We ran r²SCAN on TbTaO4 (space group C2/c) (at 600 K) and found that its phonon thermal conductivity along the a axis is 3.5 W/m·K, its κ_ph ∥ b is 2.5 W/m·K and its lattice part of the thermal conductivity along c is 3.5 W/m·K.
We ran HSE on Na2ThAs2 (space group P-3m1) (+2.4% biaxial strain in the (11-20) plane) and found that its theoretical VBM–CBM gap is 1.67 eV.
We ran r²SCAN+rVV10 on Bi2O3-Ta2O5 glass (39 mol% Ta2O5, balance Bi2O3) (remark: a learned potential made the glass; this method failed its lab check; its conductivities tend to be low) and found that its AF thermal conductivity at 100 K is 0.301 W/m·K, its AF thermal conductivity at 150 K is 0.400 W/m·K, its AF thermal conductivity at 200 K is 0.474 W/m·K, its AF thermal conductivity at 250 K is 0.527 W/m·K, its AF thermal conductivity at 400 K is 0.613 W/m·K and its AF thermal conductivity at 500 K is 0.639 W/m·K.
We ran r²SCAN on LaMg2GeSi (space group I4mm) and found that its atomic volume is 22.0 Å^3/atom.